Calculated properties

Ni₂BaP₂ [I4/mmm], spin-orbit: if heavy / r2SCAN with the coupling to phonons / Sommerfeld coefficient γ in r2SCAN, with any correction for spin-orbit coupling 12.74 mJ/(mol K²)
RhTi₅ [Cmcm] / r2SCAN meta-GGA / formation energy -0.2 eV per atom
C12H9ClN4O3 [Cc] / r2SCAN+rVV10 / field gradient Vzz (Cl) 35.0 ×10²¹ V/m² / field gradient's asymmetry (Cl) 0.16 / quadrupole coupling size (Cl) 69.2 MHz / highest NQR line (Cl) 34.7 MHz
tetragonal AgCs₂F₄ / r2SCAN meta-GGA / unscreened plasma energy of free electrons 1.68 eV / least unscreened plasma energy over polarisations 0.10 eV / lowest plasmon 1.69 eV / interband onset 0.33 eV / width of clear window above plasmon 7.23 eV / sunlight absorbed by an opaque piece 80 %
MgSe₁₋ₓSₓ (x = 0.889) [F-43m], random alloy / r2SCAN+rVV10 / volume 23 Å³ per atom
BiAu₂Sr₂ [Immm] / r2SCAN+rVV10 / quadrupole coupling size (Bi) 487 MHz / highest NQR line (Bi) 80.8 MHz
LaScTa2O8 [C2] / LAK (remark: doubtful: it includes the strain energy of another functional's geometry) / formation energy -3.5 eV per atom
Sc₃BiS₂Te₄ [R3m] / r2SCAN+D3(BJ) / lowest optical phonon at the zone centre (negative if imaginary) 17.60 cm⁻¹